Calculated properties

Formula; Space group; Functional; Remark; Result
Cd₃Hg; P3̄m1; r2SCAN+rVV10; -; total spin moment 0.00 μB per formula unit
IrCe₇Br₁₂; R3̄; r2SCAN+U; -; net moment 3.98 μB/formula unit
Au₅PtCoFe; Pmm2; TM; another spin order may be lower; net moment 5.11 μB/formula unit
RuRh4Co5; P4/mmm; PBEsol+SOC; another spin order may be lower; magnetic moment per formula unit 13.97 μB